Simulation summary

According to DFT-r2SCAN, BeCN2 (space group P63cm) has a unit cell volume of 194.2 Å³ and a number of atoms in the cell of 24.

According to DFT-HSE06, C3 Cr1 Si1 Ti1 (space group P3m1, trigonal) has a conventional cell volume of 69.17 Å³, a number of formula units Z of 1 and a volume per atom of 11.53 Å³.